Simulation summary

Crystal	Space group	Case	Functional	κL,a [W m⁻¹ K⁻¹]	Lattice thermal conductivity along [010] [W m⁻¹ K⁻¹]	LTC along the c-axis [W m⁻¹ K⁻¹]
Bi3Ba5F	#140	300 K	r²SCAN+rVV10	0.49	0.49	0.44
AlMgLiH6	#150	600 K	r2SCAN meta-GGA	4.6	4.6	5.3